Calculated properties

r2SCAN run on Hg6 Mg2 S5 Se3 (P3m1), +2.4% (11-20) biaxial strain, out-of-plane dimension fixed finished: mean NN distance = 2.590 Å, shortest Se–neighbor distance in the first coordination shell = 2.604 Å, largest Se–ligand distance in the first coordination shell = 2.723 Å
r2SCAN run on BaGa3 (P63/mmc), (10-11) surface, 7.3 Å film finished: mean NN distance = 2.814 Å, z_max − z_min of the slab's atomic positions = 5.978 Å, shortest interatomic distance = 2.593 Å
r2SCAN run on Ni2 Pd1 Pt1 (11-20) (R3m), 4.0 Å thick film finished: mean NN distance = 2.448 Å, z_max − z_min of the slab's atomic positions = 2.729 Å, shortest interatomic distance = 2.243 Å
r2SCAN run on In1 Ti5 (10-10) (P-62m), 17.5 Å thick film finished: mean NN distance = 2.821 Å, z_max − z_min of the slab's atomic positions = 15.91 Å, shortest interatomic distance = 2.717 Å